| crystal | space group | theory | remark | result |
|---|---|---|---|---|
| hexagonal Zr$_{5}$Pt$_{3}$Sn | P6$_{3}$/mcm, hexagonal | DFT (PBE) | - | cell volume (Z = 2) 367.9 Å³ |
| cubic gold (Au) | Im$\bar{3}$m, cubic | MACE-MPA-0 (machine-learned potential) | - | volume of the conventional unit cell (2 atoms) 36.42 Å³ |
| orthorhombic NaSrNiGa | Cmcm, orthorhombic | r2SCAN meta-GGA | - | volume of the conventional unit cell (Z = 4) 471.2 Å³; volume per atom 29.45 Å³ |
| orthorhombic NbHfTaC$_{3}$ | Imm2, orthorhombic | DFT-LDA | - | unit cell volume (Z = 2) 133.3 Å³ |
| triclinic Ni$_{6}$Pt$_{5}$ | P1, triclinic | r2SCAN meta-GGA | - | unit cell volume 143.2 Å³; number of atoms in the cell 11 |
| UPd2Sn | Pnma | r2SCAN meta-GGA | - | unit cell volume 325.3 Å³; number of formula units Z 4 |
| Rh4AlGaSi4 | C2/m | r2SCAN meta-GGA | - | conventional cell volume 289.4 Å³; number of formula units Z 2 |
| trigonal MgCd$_{5}$Te$_{6}$ | P3m1, trigonal | DFT (PBEsol) | - | cell volume V (Z = 1) 408.7 Å³; volume per atom 34.06 Å³ |
| tetragonal Mg$_{16}$HfSn$_{7}$Ge$_{8}$P$_{32}$ | I$\bar{4}$, tetragonal | r2SCANh | - | unit cell volume (128 atoms) 2996 Å³ |
| LaCrS3 | Pnma | r2SCAN+rVV10 | - | unit cell volume 391.8 Å³; number of atoms in the cell 20 |
| tetragonal indium(III) oxide (In$_{2}$O$_{3}$) | P$\bar{4}$m2, tetragonal | r2SCAN meta-GGA | - | cell volume V (5 atoms) 70.33 Å³ |
| monoclinic tungsten(VI) oxide (WO$_{3}$) | P2$_{1}$/c, monoclinic | SevenNet-0 (machine-learned potential) | - | cell volume V 229.2 Å³; number of atoms in the cell 16; volume per atom 14.32 Å³ |
| orthorhombic K$_{2}$ZnO$_{2}$ | Ibam, orthorhombic | r2SCAN+rVV10 | - | cell volume V 327.8 Å³; number of atoms in the cell 20 |
| tetragonal BiAlO$_{3}$ | I4/mcm, tetragonal | DFT (PBE) | - | volume of the conventional unit cell (20 atoms) 220.3 Å³; volume per atom 11.02 Å³ |
| monoclinic Li$_{2}$CdSiTe$_{2}$Se$_{2}$ | C2, monoclinic | HSE06 hybrid DFT | - | unit cell volume (Z = 2) 431.4 Å³ |
| orthorhombic GeClF$_{3}$ | Cmc2$_{1}$, orthorhombic | r2SCAN+rVV10 | - | conventional cell volume (20 atoms) 367.0 Å³; volume per atom 18.35 Å³ |
| orthorhombic In$_{2}$Ga$_{3}$BN$_{6}$ | Pmm2, orthorhombic | DFT (PBEsol) | - | conventional cell volume (12 atoms) 138.4 Å³; volume per atom 11.53 Å³ |
| trigonal SrZn$_{2}$As$_{2}$ | P$\bar{3}$m1, trigonal | r2SCAN meta-GGA | - | unit-cell volume (Z = 1) 111.9 Å³ |
| YRe2SiC | Cmcm | DFT (PBE) | - | cell volume V 313.4 Å³; number of formula units Z 4 |
| orthorhombic HgCd$_{3}$O$_{4}$ | Pmmm, orthorhombic | r2SCAN meta-GGA | - | unit cell volume (8 atoms) 107.0 Å³; volume per atom 13.37 Å³ |
| Ni3Ga2Ge | P-6m2 | DFT (PBEsol) | - | unit cell volume 82.38 Å³; number of formula units Z 1 |
| tetragonal RbPt$_{5}$Ge$_{2}$ | P4/mmm, tetragonal | DFT (PBEsol) | - | unit cell volume 166.6 Å³; number of atoms in the cell 8; volume per atom 20.83 Å³ |
| Mn2CoGa | F-43m | DFT-LDA | doubtful | cell volume (Z = 4) 174.1 Å³; volume per atom 10.88 Å³ |
| Ga4N3P | P3m1 | DFT (PBEsol) | - | unit-cell volume 106.2 Å³; number of formula units Z 1 |